Calculated properties

Crystal  Space group  System  Method  Remark  Surface formation energy [J/m²]
BaCo6As4  I4/mmm  (101) surface, 3.7 Å film  SevenNet-0 (machine-learned potential)  -  0.9
BaScSi  P4/nmm  (100) surface, 11.9 Å film  DFT (r2SCAN)  -  0.9
CuAu5 (010)  Amm2  thickness t = 7.1 Å  hybrid DFT (HSE06)  doubtful: it includes the strain energy of another functional's geometry  1.0
Zr3MgCeN6 (11-20)  R3m  -  DFT (r2SCAN)  -  1.6